{"formula": "Pt3Zn3Ge2", "sg": "R3m, No. 160", "xc": "PET-OMAD-S (machine-learned potential)", "unit cell volume (hexagonal axes, 24 atoms) [Å³]": 390.7}
{"formula": "HgZn6BeTe8", "sg": "P-42m, No. 111", "xc": "r2SCAN+rVV10", "unit cell volume [Å³]": 448.8, "number of formula units Z": 1}
{"formula": "SnGe4S2Te3", "sg": "Cm, No. 8", "xc": "DFT (r2SCAN)", "unit cell volume [Å³]": 526.2, "number of formula units Z": 2}
{"formula": "TiMoReTe6", "sg": "P3m1, No. 156", "xc": "rVV10", "unit cell volume (9 atoms) [Å³]": 244.5}
{"formula": "CoNiAl2", "sg": "P4mm, No. 99", "xc": "MACE-MPA-0 (machine-learned potential)", "unit cell volume (Z = 1) [Å³]": 49.61, "volume per atom [Å³]": 12.40}
{"formula": "ScAu4", "sg": "I4/m, No. 87", "xc": "DFT (r2SCAN)", "unit cell volume [Å³]": 177.1, "number of atoms in the cell": 10}
{"formula": "SrCuZnGaS4", "sg": "I-4, No. 82", "xc": "DFT (r2SCAN)", "unit cell volume [Å³]": 332.2, "number of formula units Z": 2, "volume per atom [Å³]": 20.76}
{"formula": "ordered Cs0.25K0.75HS", "sg": "R3m, No. 160", "xc": "DFT (r2SCAN)", "unit cell volume (hexagonal axes) [Å³]": 920.2, "number of atoms in the cell": 36}